Calculated properties

crystal  symmetry  system  functional  remark  result
Mg2Zn2InNS4  Pca21, #29  -  r2SCAN meta-GGA  -  formation energy -1.04 eV/atom
BaAu3Sb  Cmcm  -  r2SCAN+rVV10  -  quadrupole coupling size (Sb) 31.4 MHz; highest NQR line (Sb) 8.89 MHz
intermetallic Y2Mg3In4  Cmce, #64  -  r2SCAN meta-GGA  -  plasma frequency 3.32 eV; rms Fermi velocity 4.83 ×10⁵ m/s; resistivity times mean free path 23.2 ×10⁻¹⁶ Ω m²; lowest plasma frequency 2.58 eV; highest plasma frequency 3.75 eV; resistivity times mean free path along best axis 18.5 ×10⁻¹⁶ Ω m²
barium gold phosphide (Ba2AuP)  Fm-3m, #225  -  DFT-LDA  -  computed smallest direct gap 0.683 eV
magnesium niobium oxide (Mg2Nb2O7)  P-1, #2  holes  HSE06 with spin–orbit coupling  -  Seebeck coefficient at 300 K (doping 1e+18 per cm³) 673 μV/K; Seebeck coefficient at 300 K (doping 1e+19 per cm³) 475 μV/K; Seebeck coefficient at 300 K (doping 1e+20 per cm³) 282 μV/K; Seebeck coefficient at 300 K (doping 1e+21 per cm³) 126 μV/K
gold aluminum gallium oxide (Au2AlGaO4)  R-3m, #166  -  DFT-LDA  -  bulk modulus 201 GPa
scandium indium oxide (Sc4In2O9)  P-3c1, #165  -  HSE06 hybrid DFT  -  computed band gap 5.43 eV
barium strontium oxide (Ba3Sr4O7)  Immm, #71  -  r2SCAN meta-GGA  -  electron mass (along a) 0.50 m_e; electron mass (along b) 0.53 m_e; electron mass (along c) 1.0 m_e
CoNb4C2S4  P2/m  -  r2SCAN meta-GGA  -  band centre from the Fermi level (filled shells, S 3p) -4.23 eV
intermetallic ZnBi  P63/mmc, #194  -  r2SCAN+rVV10  -  interband ε2 (3 eV) 9.6; interband ε2 (5 eV) 5.4
Cs3La3HfS8  R-3m  -  HSE06 hybrid DFT  -  computed band gap 2.95 eV
SnGeIn4Se8  R3m  neutral In vacancy (4-fold site), 28-atom cell  r2SCAN meta-GGA  -  density of states within about 0.4 eV of the Fermi level 0.114 states/eV per atom
magnesium titanium platinum antimonide (MgTiPt2Sb2)  I-42d, #122  -  r2SCAN meta-GGA  -  electron density of states mass 2.8 m_e; effective density of conduction states at 300 K 1.2e+20 per cm³; distance to the next conduction band 0.00 eV; hole mass 0.80 m_e; hole density of states mass 1.0 m_e; effective density of valence states at 300 K 2.6e+19 per cm³
InTa2S4  Imm2  -  r2SCAN meta-GGA  -  states at the Fermi level per eV per atom of its element (In 5s) 0.025; states at the Fermi level per eV per atom of its element (In 5p) 0.061; states at the Fermi level per eV per atom of its element (Ta 5d) 0.83; states at the Fermi level per eV per atom of its element (S 3p) 0.089
P6/mmm YSi2(10-10)/F-43m SiC(110) junction  -  -  r2SCAN+rVV10  this method failed a lab check: work of separation  work of separation 2.32 J/m²
potassium dysprosium oxide (KDyO2)  R-3m, #166  -  r2SCAN meta-GGA  -  hole mass (in the ab plane) 1.5 m_e; hole mass (along c) 7.1 m_e